{"compound": "CuZrSiP", "space_group": "P4/nmm", "system": "(001) slab", "method": "r²SCAN", "remark": "on the P side of (001), nearest to P", "dissociative adsorption barrier of gas-phase NH3 (r2SCAN) [eV]": 0.51, "r²SCAN barrier height ΔE‡ for dissociating adsorbed NH3 [eV]": 1.18, "E_TS(NH3 dissociation, r²SCAN) [eV]": 0.51, "DFT-r2SCAN energy of side-by-side NH3 dissociation products [eV]": -0.49}